When CuAl$_{4}$ (space group I4/mmm) is calculated with DFT-PBEsol, the incompressibility is 97 GPa.
When K$_{3}$BiAs$_{6}$Se$_{12}$ (space group P-3) (+2% uniaxial deformation along [1-100]) is calculated with hybrid DFT (HSE06), the calculated bandgap is 2.09 eV.